Calculated properties

SevenNet-0+D3(BJ) (machine-learned potential) predicts that K2LaYO4 in P2/m has a unit cell volume of 137.8 Å³, a number of formula units Z of 1 and a volume per atom of 17.23 Å³. GGA-PBE gives Li2Bi2Se3S in Imm2 a cell volume V (16 atoms) of 385.9 Å³. MACE-MPA-0 (machine-learned potential) gives NbW3AlN5 in P3m1 a volume of the conventional unit cell of 99.12 Å³ and a number of formula units Z of 1. r2SCAN+rVV10 predicts that KTlCaCl4 in I4mm has a cell volume V (Z = 2) of 436.2 Å³ and a volume per atom of 31.16 Å³. HSE predicts that MgPt2Ga in P4/mmm has a cell volume V of 59.67 Å³ and a number of atoms in the cell of 4. r2SCAN+D3(BJ)-ATM gives SrTa2O6 in P-31m a volume of the unit cell (9 atoms) of 128.6 Å³. r2SCAN+rVV10 gives KNaAlF5 in P4/mmm a volume of the conventional unit cell (16 atoms) of 228.6 Å³. HSE06+D3 predicts that pyrite-type PtO2 has a unit-cell volume (12 atoms) of 114.6 Å³.